Computed values

Task: estimate the r²SCAN result for La3Lu2Ga3O12 (space group Ia-3d).
Answer: formation energy -3.21 eV per atom

Task: estimate the r²SCAN result for Hf2FePdCu2Al2 (space group P-4m2).
Answer: plasma energy ħω_p 3.92 eV, √⟨v_F²⟩ 4.19 ×10⁵ m/s, resistivity–mean free path product (ρλ) 14.6 ×10⁻¹⁶ Ω m², lowest plasma frequency ωp 3.89 eV, Drude plasma energy (maximum over directions) 3.94 eV and resistivity scaling figure of merit ρλ for the best axis 14.5 ×10⁻¹⁶ Ω m²

Q: What does r2SCAN with HSE06 band edges give for a film of Pd3Hf on a-Al2O3 (remark: a learned potential made the glass; doubtful)?
A: The φBp is 3.98 eV.

Task: estimate the r²SCAN result for Fe74P16Ti10 metallic glass (remark: a learned potential made the glass).
Answer: mass per unit volume 6.865 g/cc, mean coordination number 12.355, average bond length d_avg 2.602 Å and formation energy -0.158 eV per atom

Q: What does r²SCAN give for orthorhombic CaPdGa (space group Pbcm, no. 57)?
A: The plasma energy ħω_p is 3.72 eV, the √⟨v_F²⟩ is 5.65 ×10⁵ m/s, the resistivity–mean free path product (ρλ) is 22.5 ×10⁻¹⁶ Ω m², the lowest plasma frequency ωp is 2.24 eV, the Drude plasma energy (maximum over directions) is 4.70 eV and the resistivity scaling figure of merit ρλ for the best axis is 16.1 ×10⁻¹⁶ Ω m².

Task: estimate the GGA-PBEsol result for B2 ZrIr.
Answer: formation energy -0.77 eV per atom

Q: What does LAK give for an In atom occupying a Te lattice site (next to 3 As) in trigonal Ge2As2Te5 (space group P-3m1, no. 164) (1 in 20)?
A: The theoretical HOMO-LUMO energy gap ΔEHL is 0.000 eV.

Task: estimate the r²SCAN result for half-Heusler LiGaSi.
Answer: largest linear electro-optic coefficient 0.29 pm/V, maximum electro-optic figure of merit n³r 21.1 pm/V, maximum electro-optic figure of merit n³r/ε (ε along the field) 1.06 pm/V and index of refraction 4.167

Q: What does r²SCAN give for rhombohedral Ba4Rh3NbO12 (space group R-3m, no. 166)?
A: The net magnetization is 0.00 Bohr magnetons per atom.

Q: What does r2SCAN+rVV10 with HSE06 band edges give for the cubic Y2O3(110)/cubic CdSe(110) heterointerface?
A: The valence band offset of Y2O3 with respect to CdSe is -1.21 eV and the conduction band offset of Y2O3 with respect to CdSe is 3.07 eV.

Q: What does r²SCAN give for Sr(NO3)2 (space group Fdd2)?
A: The n (E ∥ a) is 1.616, the n (E ∥ b) is 1.606 and the refractive index for polarisation parallel to the c-axis is 1.479.
As measured, Sr(NO3)2 (cubic, Pa-3) has a refractive index of 1.567 (at 589 nm).

Task: estimate the PET-OMat-S (machine-learned potential) result for NbNi2Si2 (space group I4/mmm).
Answer: lowest zone-center optical phonon frequency (negative if imaginary) 163.1 cm⁻¹

Q: What does r²SCAN give for tetragonal Rh2PdGe2 (space group P4/mbm, no. 127)?
A: The bandwidth of hyperbolic dispersion is 0.00 eV and the average interband ε₂ between 800 and 2500 nm is 32.

Q: What does r²SCAN give for tetragonal Hf2RuN3 (space group I4/mmm, no. 139)?
A: The bulk resistivity × MFP, c direction is 73.55 10⁻¹⁶ Ω m².

Task: estimate the r2SCAN+U and HSE06 result for Ca(VO)2(PO4)2 (space group Fdd2).
Answer: electronic part of the relative permittivity (εel) 3.54, vibrational part of the static dielectric constant 8.67, index of refraction 1.88, birefringence Δn 0.123, below-gap reflectance 0.093 and αel 18.2 Å³ per formula unit

Task: estimate the HSE result for KBC2O6 (space group I-42d).
Answer: formation energy -1.79 eV per atom

Q: What does r²SCAN give for tetragonal ScTaSi2O8 (space group I-4m2, no. 119)?
A: The minimum Si–O interatomic distance is 1.62 Å, the minimum Ta–O interatomic distance is 2.04 Å and the minimum Sc–O interatomic distance is 2.10 Å.

Task: estimate the HSE06+D3 result for trigonal W2MoSe4Te2 (space group P3m1, no. 156) (+1.5% biaxial strain in the (0001) plane, other dimensions held).
Answer: mean nearest-neighbour distance 2.586 Å, distance from molybdenum to the closest atom in its first coordination shell 2.679 Å and largest Mo–ligand distance in the first coordination shell 2.679 Å

Q: What does r2SCAN+rVV10 give for a cubic PbS(110)/orthorhombic ZrO2(110) stack?
A: The work of separation is 0.89 J/m2, the shortest film–substrate distance is 2.32 Å and the interface dipole (ID) is 0.50 eV.

Task: estimate the r2SCAN0 result for monoclinic SrTaF7 (space group P2_1/m, no. 11).
Answer: low-frequency dielectric constant 7.8

Q: What does r²SCAN give for tetragonal RuRh4Al5 (space group P4/m, no. 83)?
A: The formation energy is -1.12 eV per atom.

Q: What does r²SCAN give for monoclinic ThMoTe2O9 (space group C2/c, no. 15)?
A: The K0 is 54 GPa.

Task: estimate the HSE result for Rb3KOs2O8 (space group P-3m1).
Answer: theoretical minimum direct band gap 2.55 eV

Q: What does r2SCAN+rVV10 give for orthorhombic Rb2EuBr5 (space group Pnma, no. 62)?
A: The centre of gravity of the occupied Br 4p states with respect to the top of the valence band is -1.15 eV.